- Ba2SrLaO4 (space group P2/m): DFT-r2SCAN resistivity times mean free path along worst axis 28.6 ×10⁻¹⁶ Ω m²
- Ta2Cr3Cu (space group P63/mmc): DFT-r2SCAN resistivity times mean free path along worst axis 11.5 ×10⁻¹⁶ Ω m², spin polarisation of current 3 %
- Sr4SbAs2 (space group No. 122): r2SCAN+rVV10 resistivity times mean free path along worst axis 38.1 ×10⁻¹⁶ Ω m²
- URhSi (space group No. 62): DFT-r2SCAN resistivity times mean free path along worst axis 34.9 ×10⁻¹⁶ Ω m²
- La5Ge2Sb (space group No. 140): DFT-r2SCAN resistivity times mean free path along worst axis 52.8 ×10⁻¹⁶ Ω m², spin polarisation of current 25 %
- Zr3Pd2Zn9 (space group Immm): DFT-r2SCAN resistivity times mean free path along worst axis 30.9 ×10⁻¹⁶ Ω m²
- Ru2GaSn (space group No. 123): DFT-r2SCAN resistivity times mean free path along worst axis 11.5 ×10⁻¹⁶ Ω m²
- K3Ag2PdCl9 (space group No. 164): r2SCAN+rVV10 resistivity times mean free path along worst axis 88.7 ×10⁻¹⁶ Ω m²